crystal  symmetry  method  remark  result
GaHF4  #11  r²SCAN+rVV10  -  unit-cell volume 267.6 Å³; number of formula units Z 4; volume per atom 11.15 Å³
Hf2Ti2O7  #12  GGA-PBEsol  doubtful: it relaxed to a cell whose proportions differ from the given one's by over 8%  unit-cell volume (Z = 2) 298.6 Å³; volume per atom 13.57 Å³